r2SCAN+U predicts that Ra3CoO5 (space group I4/mcm) has a unit cell volume (36 atoms) of 670.0 Å³ and a volume per atom of 18.61 Å³.

optB88-vdW gives hafnium triselenide (HfSe3) (space group #11) a volume of the unit cell (8 atoms) of 194.8 Å³.

HSE06 gives MnBO3 (space group R-3) a cell volume V (hexagonal axes) of 273.3 Å³ and a number of formula units Z of 6.

PBEsol gives hexagonal tantalum diboride a unit cell volume of 27.09 Å³, a number of formula units Z of 1 and a volume per atom of 9.030 Å³.

r2SCAN+D4 predicts that lithium hexafluorotantalate (LiTaF6) (space group #148) has a unit cell volume (hexagonal axes) of 309.6 Å³ and a number of atoms in the cell of 24.

r2SCAN predicts that In2Ir4WMo (space group #123) has a cell volume of 126.9 Å³ and a number of atoms in the cell of 8.

MACE-MPA-0 (machine-learned potential) predicts that Pb2PtLi6 (space group #189) has a volume of the unit cell of 168.6 Å³, a number of formula units Z of 1 and a volume per atom of 18.73 Å³.

r2SCAN+SOC gives MoTa (space group #12) a unit cell volume of 200.4 Å³ and a number of atoms in the cell of 12.

r2SCAN predicts that Zn2Hg3Te5 (space group #5) has a unit cell volume of 649.3 Å³ and a number of formula units Z of 2.

r2SCAN gives Zn2K2O3 (space group #14) a volume of the conventional unit cell of 207.1 Å³ and a number of formula units Z of 2.

r2SCAN+rVV10 predicts that Na4BaAsP (space group R3m) has a conventional cell volume (hexagonal axes) of 541.2 Å³ and a number of atoms in the cell of 21.

r2SCAN gives BiBa4Te2Br (space group #139) a unit-cell volume (16 atoms) of 700.2 Å³.

r2SCAN+rVV10 predicts that Ga2Si4O11 (space group #1) has a cell volume V (Z = 1) of 222.7 Å³ and a volume per atom of 13.10 Å³.

PET-MAD-S 1.6+D3(BJ) (machine-learned potential) predicts that ordered Sn0.75Ge0.25Se2 (space group #164) has a cell volume V of 303.3 Å³ and a number of atoms in the cell of 12.

r2SCAN gives Y3SiSe2 (space group Immm) a conventional cell volume (Z = 2) of 294.0 Å³.

PBEsol gives Cu3PAs (space group #187) a conventional cell volume (Z = 1) of 83.96 Å³.